Calculated properties

crystal & space group & case & theory & remark & result \\
\hline
BaCu3 & Pmmn & - & r2SCAN meta-GGA & - & CIELAB lightness L* 80; colour parameter a* 4; CIE b* 9; colour coordinate C* (CIELAB) 10 \\
Rb₅Br₄Cl & I4/mmm & - & r²SCAN+rVV10 & - & electron mass m* in the basal (ab) plane 0.39 m_e; effective electron mass in the c direction 0.40 m_e \\
Fe₃Rh₄Si & I4/mmm & - & r2SCAN meta-GGA & - & resistivity–mean free path product along the worst axis 16.7 ×10⁻¹⁶ Ω m²; charge-current spin polarization P_j 64 % \\
LaCu₂InO₄ & P3̄m1 & - & vdW-DF-C09 & - & wavenumber of the lowest-lying optical phonon at the Brillouin zone centre (negative if imaginary) 32.65 cm⁻¹ \\
ZrTiCS & P3̄m1 & - & r2SCAN meta-GGA & - & number of 3p electrons per sulfur atom in filled states 4.6; mean energy of the filled sulfur 3p states measured from the Fermi level -5.08 eV \\
Mo3Sn & P4/mmm & on the lattice of Ta3Sn & AM05 & - & electronic density of states near the Fermi level (within about 0.2 eV) 1.183 states/eV per atom; average electron speed at the Fermi level 3.265 10⁵ m/s \\
Ra₂Ca₂Bi₂S & I4/mmm & - & r²SCAN+rVV10 & - & VB1–VB2 splitting 0.00 eV \\
Co₃MnSe₄ & P4/nmm & - & r²SCAN+rVV10 & - & density 6.01 g/cm3; decomposition energy (negative if stable) 88 meV atom⁻¹; E_coh per atom 4.03 eV/atom; density of states at the Fermi energy 0.39 per eV per atom \\
Zn₃Se₂S & Cc & sulfur-on-zinc antisite (SZn), site 4a at 0.02 0.42 0.01 & r²SCAN with HSE06 band edges & - & ZPL (h⁺ capture at q = -1) 1.59 eV; structural relaxation energy after a defect of charge -1 captures a hole 0.80 eV; luminescence band maximum for radiative capture of a hole by the defect with charge -1 0.79 eV; emission linewidth at room temperature for hole capture by the -1 charge state 0.48 eV \\
La₂NiCu₃Ga₄ & P4̄m2 & - & r2SCAN meta-GGA & - & plasma frequency 4.34 eV; rms electron group velocity at E_F 4.19 ×10⁵ m/s; ρλ 11.9 ×10⁻¹⁶ Ω m²; ω_p,min 3.45 eV; largest intraband plasma frequency 4.72 eV; resistivity × MFP along the best axis 9.83 ×10⁻¹⁶ Ω m² \\
A15 Mo₃Ge & - & - & r²SCAN with the coupling to phonons & - & electronic heat capacity coefficient calculated with r2SCAN, after any correction for spin-orbit interaction 6.68 mJ/(mol K²) \\
PtRh2S4 & Fd-3m & - & r2SCAN meta-GGA & - & highest-frequency S NQR line 3.07 MHz \\
D022 niobium trialuminide & - & - & r2SCAN meta-GGA & - & heat of formation -0.5 eV/atom \\
NiPd2Ag & P4/mmm & - & r2SCAN meta-GGA & - & mean Bader atomic volume of nickel 10.6 Å³; mean Bader atomic volume of palladium 15.8 Å³; mean Bader atomic volume of silver 15.8 Å³ \\
Ti4TaIn3 & I4/mmm & - & r2SCAN meta-GGA & - & mean Bader effective charge Q_B of Ti 0.96 e; mean Bader effective charge Q_B of Ta -0.94 e; mean Bader effective charge Q_B of In -0.96 e \\
LaHPo & P6̄m2 & polonium vacancy (VPo) & r²SCAN with HSE06 band edges & further charges may be stable & zero-phonon transition energy for electron capture by the q = +2 defect 1.21 eV; d_FC (electron capture, initial charge state +2) 0.22 eV; mean energy of the phonons coupled to electron capture by a center of charge +2 41 meV; Huang–Rhys factor (lower bound) for electron capture in the +2 charge state 5.3; classical barrier for nonradiative electron capture in the +2 charge state 1.14 eV; vertical emission energy for radiative electron capture by the +2 state 0.99 eV \\